First-principles data

At the r²SCAN level, Al$_{6}$C$_{3}$N$_{2}$ (R$\bar{3}$m) shows a R(450 nm) of 22 %, a R(550 nm) of 21 %, a R(633 nm) of 20 % and a R(650 nm) of 20 %.
According to rev-vdW-DF2, Al$_{2}$Mn$_{3}$Si$_{3}$O$_{12}$ garnet (remark: in its own antiferromagnetic order) has a net spin moment of 0.0 μB/atom.
According to r2SCAN+rVV10, I41/a CaWO4(001) on P21/c TaON(100) has a work of separation W$_{sep}$ of 1.74 J/m2, a shortest interatomic distance across the interface of 2.19 Å and an interfacial dipole shift of -1.42 eV.
At the r²SCAN level, RbGeH3 (P21/m) shows a distance to the convex hull of 0.0 meV atom⁻¹, an E$_{coh}$ per atom of 2.52 eV atom⁻¹ and a D$_{calc}$ of 2.83 g cm⁻³.
At the GGA-PBEsol level, MoTa$_{2}$AsP$_{2}$ (Amm2) shows a lowest zone-centre optic mode frequency (negative when imaginary) of 142.5 cm^-1, an e-ph coupling constant of 0.251 and an average distance an electron travels between collisions at 300 K of 7.885 nm.
At the r2SCAN+rVV10 level, the (0001) InHgAsSe surface (R3m) (outermost layer half a plane of Hg, subsurface As) shows a work function φ of 4.6 eV.
At the r²SCAN level, Ir$_{2}$NiMn (P4/mmm) shows a bulk modulus B of 264 GPa.
According to r²SCAN, FeHf (Fd$\bar{3}$m) has a largest atom-resolved magnetic moment of 2.50 μ_B, a saturation magnetization of 0.50 T, a magnitude of the spin polarisation P at the Fermi energy of 18 % and an energy by which FM order is favored over the best competing order of 183 meV per magnetic atom.
According to GGA-PBEsol, a neutral Sc self-interstitial in Sc$_{3}$Ge$_{2}$ (R$\bar{3}$) (30-atom supercell, Sc-rich conditions) has an energy of formation of 0.5 eV.
At the r2SCAN+rVV10 level, elemental antimony (Pmma) shows an unscreened plasma energy of the conduction electrons of 6.63 eV, a minimum principal-axis bare plasma energy ħω_p,min of 3.66 eV, a lowest bulk plasmon energy of 5.37 eV, a −Re(ε)/Im(ε) at a wavelength of 633 nm of 1.3, a solar absorptance at zero transmittance of 17 % and a visible light transmittance of a 10 nm film of 13 %.
At the r2SCAN shifted to the HSE06 gap level, ScPbRbF$_{6}$ (Imma) shows an a-axis refractive index at 589 nm of 1.56, a refractive index for 589 nm light polarised parallel to the b-axis of 1.60 and a real part of the refractive index for E ∥ c at 589 nm of 1.58.
According to r²SCAN, AlSr$_{3}$O$_{4}$F (I4/mcm) (at a temperature of 300 K) has a median free path ℓ of the phonons that carry heat of 2.5 nm, a median phonon group velocity (heat-carrying modes) of 2.7 km/s and a κ-weighted median phonon relaxation time of 1.3 ps.
At the r2SCAN+U+rVV10 level, α-MnCl$_{2}$·4H$_{2}$O shows a critical temperature for antiferromagnetic order of 1.8 K, a magnetic transition temperature (MFA) of 2.4 K, a Curie–Weiss temperature of -1.8 K, a spin-wave bandwidth of 0.27 meV, a maximum magnon velocity of 0.18 km/s and a lowest magnon propagation speed of 0.09 km/s. Experiment gives it a Néel temperature of 1.622 K (specific heat) and a Curie-Weiss temperature of -1.8 K (monoclinic).
According to r2SCAN+U+rVV10, VPu$_{2}$Cl$_{8}$ (C2/m) has an occupied Cl 3p band centre relative to the VBM of -3.81 eV.
At the r²SCAN level, Cr$_{5}$S$_{8}$ (C2/m) shows a 3d-projected local density of states at the Fermi level per eV per chromium atom of 0.21 and a 3p-projected local density of states at the Fermi level per eV per sulfur atom of 0.18.
At the HSE level, NbMnLaCaO$_{6}$ (Pc) shows a max abs(m) in Mn atomic spheres of 4.21 μ_B.